formula  space group  method  result
orthorhombic Hf₂TiSi₆  #21  DFT-PBEsol  volume of the unit cell 273.5 Å³; number of formula units Z 2
tetragonal CdPd₆Ta  #123  DFT-r2SCAN  volume of the unit cell 124.3 Å³; number of formula units Z 1
ScGaO3  C2/m  SevenNet-0 (machine-learned potential)  volume of the unit cell 243.2 Å³; number of formula units Z 4
GeSiC2  R3m  rev-vdW-DF2  volume of the unit cell (hexagonal axes) 289.5 Å³; number of formula units Z 6; volume per atom 12.06 Å³
orthorhombic Al₅P₂AsSb₂  #44  DFT-r2SCAN  volume of the unit cell (20 atoms) 485.1 Å³; volume per atom 24.26 Å³
trigonal CeNa₂Rb₃F₉  #164  DFT-r2SCAN  volume of the unit cell (15 atoms) 268.1 Å³
AlTe3  Cmcm  r²SCAN+D3(BJ)  volume of the unit cell (16 atoms) 491.4 Å³; volume per atom 30.71 Å³
monoclinic Ti₂SeS₂  #9  r²SCAN+rVV10  volume of the unit cell (Z = 8) 726.8 Å³; volume per atom 18.17 Å³